Simulation summary

crystal; space group; functional; AFQMC cohesive energy [eV per atom]; proportion of the cohesion energy arising from correlation effects [%]
Ge₂O₆Ti; C2/c, monoclinic; AFQMC on cohesion (with the RPA's size correction); 5.51; 41
AlGeO₃; P-31m, trigonal; AFQMC on cohesion (with the RPA's size correction); 5.689; 35
AsF₆KRb₂; Fm-3m, cubic; AFQMC on cohesion (with the RPA's size correction); 3.707; 39